DFT results

BeGeSi29N40 (space group P1); DFT (r2SCAN); incompressibility: 245 GPa
FeNdSi3 (space group I4mm); r2SCAN+rVV10 (remark: 4f moments left out); net spin moment: 0.00 μB/atom
monoclinic HfO2, O-H pair (O_i–H_i); PBE0; transition level (-/+) above E_v: 2.43 eV; transition level (3-/-) above E_v: 5.04 eV
AlSe (space group P63mc); r2SCAN and r2SCAN+rVV10; static relative permittivity: 7.7
PtRuY2 (space group P4/mmm); DFT (r2SCAN); C_abs/V of a small sphere in water (400–700 nm): 21 μm²/μm³; C_abs/V of a small sphere in water (700–1350 nm): 4.7 μm²/μm³
W3CrS8 (space group P-6m2), T = 300 K; r2SCAN+rVV10; median MFP of heat-carrying phonons: 350 nm; median speed of heat-carrying phonons: 3.1 km/s; median lifetime of heat-carrying phonons: 62 ps
SrBi2Mo4O16 (space group C2/c); DFT (r2SCAN); G: 26.6 GPa; E-modulus: 67.6 GPa; Poisson's ratio: 0.27; ρ: 5.92 g/cm^3; B: 46.6 GPa; universal anisotropy: 0.60
Zr2FeNaF11 (space group C2/m); r2SCAN+U; Zr-site V_zz: 6.62 ×10²¹ V/m²; η_Q(Zr): 0.33; magnitude of the Zr quadrupole coupling constant: 28.2 MHz; frequency of the uppermost Zr NQR line: 8.27 MHz
NpAgRbS3 (space group Cmcm); r2SCAN+rVV10; net spin moment: 0.50 μB/atom
ScPtCo4 (space group F-43m); r2SCAN+rVV10; ΔH_f: -0.33 eV atom⁻¹
CaLaAgSe3 (space group Cmcm); r2SCAN+rVV10; minimum silver–selenium bond distance d_min: 2.61 angstrom; minimum calcium–selenium bond distance d_min: 2.98 angstrom; minimum lanthanum–selenium bond distance d_min: 3.00 angstrom
La3B2N5 (space group P21/c); DFT (r2SCAN); average Bader charge of La: 1.93 e; average Bader charge of B: 2.18 e; average Bader charge of N: -2.03 e
RbTlAgBr6 (space group C2); hybrid DFT (HSE06); theoretical min. direct gap: 1.30 eV; theoretical band gap with SOC: 1.13 eV
Pb2Li2Se3 (space group C2/m); DFT (PBEsol) (remark: doubtful); static relative permittivity: 39.0
cubic perovskite MgCsCl3; DFT (r2SCAN); atomic volume: 26.2 Å³ per atom
Y2HfO5 (space group Cmcm); DFT (r2SCAN); incompressibility: 153 GPa